Computed values

Crystal & Symmetry & Method & Calculated band gap [eV] \\
\hline
cubic PaFe₂Al & Fm3̄m & r2SCAN & 0.00 \\